Simulation summary

Q: What does HSE06+BSE give for orthorhombic AlVO₄ [Cmcm]?
A: The binding energy E_bind of the lowest momentum-direct exciton is 1.277 eV, the energy of the first bright exciton is 3.470 eV and the n_BSE(589 nm) is 2.099.